Simulation summary

[r2SCAN meta-GGA] ordered Mg0.125Zn0.875O [Cm, #8]: vibrational entropy (50 K) = 3.0 J/(mol K), vibrational entropy (100 K) = 11.4 J/(mol K), vibrational entropy (200 K) = 28.0 J/(mol K), vibrational entropy (298 K) = 42.2 J/(mol K), vibrational entropy (600 K) = 72.8 J/(mol K), vibrational entropy (1000 K) = 97.2 J/(mol K)